DFT (r2SCAN) run on NaGaO2 [#166] finished: unit cell volume (hexagonal axes, Z = 3) = 122.6 Å³
r2SCAN+U run on Ga2Cr3O8 [#12] finished: volume of the unit cell (Z = 2) = 283.7 Å³